DFT results

When Li2CaTiO4 (Pmn21) is calculated with r²SCAN+U, the volume of the conventional unit cell (16 atoms) is 189.1 Å³ and the volume per atom is 11.82 Å³.
We ran DFT-HSE06 on MgZrO3 (I4/mcm) and found that its volume of the conventional unit cell is 247.4 Å³ and its number of formula units Z is 4.
We ran DFT-r2SCAN on Mn2FeSn (Imm2) and found that its volume of the conventional unit cell (8 atoms) is 122.7 Å³ and its volume per atom is 15.34 Å³.
We ran r²SCAN0+SOC on Ge2As2O (Cmc2_1) and found that its volume of the conventional unit cell is 427.9 Å³ and its number of atoms in the cell is 20.
When In8As7Sb (P-4m2) is calculated with PET-OMAD-S (machine-learned potential), the volume of the conventional unit cell is 464.2 Å³ and the number of formula units Z is 1.
When CaMn2O3 (P-3m1) is calculated with r²SCAN+U, the volume of the conventional unit cell (Z = 1) is 70.92 Å³.
We ran MACE-MPA-0 (machine-learned potential) on KNaTiWN4 (I-4) and found that its volume of the conventional unit cell is 268.2 Å³ and its number of formula units Z is 2.
We ran optB88-vdW on CrCo3S4 (P-43m) and found that its volume of the conventional unit cell is 134.6 Å³, its number of atoms in the cell is 8 and its volume per atom is 16.82 Å³.
We ran PET-OMAD-S (machine-learned potential) on Ag2Zn2AlGaSe6 (P1) and found that its volume of the conventional unit cell is 283.4 Å³, its number of formula units Z is 1 and its volume per atom is 23.62 Å³.
We ran SevenNet-l3i5 (machine-learned potential) on Hf2PdP (Cmcm) and found that its volume of the conventional unit cell (Z = 4) is 295.2 Å³ and its volume per atom is 18.45 Å³.
We ran DFT-r2SCAN on Hf6RuSb2 (P-62m) and found that its volume of the conventional unit cell (9 atoms) is 188.8 Å³.
We ran DFT (LDA) on SnGeS3Se (P1) and found that its volume of the conventional unit cell is 146.5 Å³, its number of formula units Z is 1 and its volume per atom is 24.41 Å³.
We ran DFT-r2SCAN on MnAl5 (R-3c) and found that its volume of the conventional unit cell (hexagonal axes) is 538.2 Å³ and its number of formula units Z is 6.
We ran DFT-PBEsol on NiAs-type NbS (P6_3/mmc) and found that its volume of the conventional unit cell is 60.50 Å³ and its number of formula units Z is 2.
We ran r²SCAN+rVV10 on Fe6In2SnPb3 (Imm2) (remark: not the ground state) and found that its volume of the conventional unit cell (Z = 2) is 460.4 Å³.
When cubic Hf3N4 (I-43d) is calculated with SCAN, the volume of the conventional unit cell is 296.8 Å³ and the number of formula units Z is 4.
When FeF4 (R-3) is calculated with r²SCAN+U+rVV10, the volume of the conventional unit cell (hexagonal axes) is 574.2 Å³, the number of atoms in the cell is 45 and the volume per atom is 12.76 Å³.
When NiCoOF3 (Cm) is calculated with r²SCAN+U, the volume of the conventional unit cell is 131.6 Å³, the number of formula units Z is 2 and the volume per atom is 10.97 Å³.
When LaMnAsBi (I4/mmm) is calculated with PET-OMat-S (machine-learned potential), the volume of the conventional unit cell is 400.9 Å³, the number of atoms in the cell is 16 and the volume per atom is 25.06 Å³.
We ran r²SCAN+rVV10 on Cu3InO6 (R-3m) and found that its volume of the conventional unit cell (hexagonal axes, 30 atoms) is 437.7 Å³.
When GaAlO3 (R3c) is calculated with DFT-PBEsol, the volume of the conventional unit cell (hexagonal axes) is 273.4 Å³ and the number of formula units Z is 6.
We ran TM on Zn2C (Fm-3m) and found that its volume of the conventional unit cell (12 atoms) is 136.0 Å³.
We ran DFT-r2SCAN on ScGe (Cmcm) and found that its volume of the conventional unit cell (8 atoms) is 152.5 Å³.
When SrLaReC2 (Pnma) is calculated with DFT-PBE, the volume of the conventional unit cell is 398.2 Å³ and the number of atoms in the cell is 20.